With r²SCAN, we obtain for CaMgAg [Pnma, no. 62] a total spin moment per formula unit of 0.00 μB. Calculations on Ti₄Os₇Si₆ [Im3̄m, no. 229] with PBE yield a total spin moment per formula unit of 0.00 μB. Calculations on beta-Mn2V2O7 [C2/m] with PBE yield a total spin moment per formula unit of 10.00 μB. With r²SCAN, we obtain for Co2NbSi [Fm-3m] a total spin moment per formula unit of 2.94 μB. Calculations on CrAl₃ [I4/mmm, no. 139] with r²SCAN yield a total spin moment per formula unit of 0.00 μB. Calculations on La₇Cu₁₆InO₃₂ [C2, no. 5] with HSE06 yield a total spin moment per formula unit of 0.00 μB. Calculations on CrVO₃ [R3c, no. 161] with r2SCAN+U (remark: the magnetic order is undecided) yield a total spin moment per formula unit of 0.00 μB. With r2SCAN+rVV10, we obtain for Ce3Au2Sb3 [P63/mmc] a total spin moment per formula unit of 0.00 μB. Calculations on ThCoH₃ [Cmcm, no. 63] with PBEsol yield a total spin moment per formula unit of 0.00 μB. Calculations on NiCO3 [R-3c] with PBE+U (remark: not the ground state) yield a total spin moment per formula unit of 2.0 μB. With r²SCAN, we obtain for GeO2 [I41/amd] a total spin moment per formula unit of 0.00 μB. With rev-vdW-DF2, we obtain for FeNiAsCl [Pmm2] (remark: not the ground state) a total spin moment per formula unit of 2.65 μB.